Simulation summary

crystal & space group & method & result \\
\hline
GeSSe & P6₃mc, No. 186 & rev-vdW-DF2 & cell volume V (Z = 2) 128.3 Å³ \\
Sr₁₅Ge₁₆RuO₄₈ & I4mm, No. 107 & DFT (r2SCAN) & cell volume V 1763 Å³; number of atoms in the cell 160 \\